First-principles data

We ran r2SCAN shifted to the HSE06 gap + SOC on BiPb2NaCl8 (space group P2/m) and found that its onset of direct absorption at 1 per μm is 3.09 eV, its theoretical onset above band gap is 0.27 eV, its onset of direct absorption at 10 per μm is 3.27 eV, its direct absorption at 589 nm is 0.00 per μm and its efficiency of an ideal solar cell 0.5 μm thick by direct absorption is 3.1 %.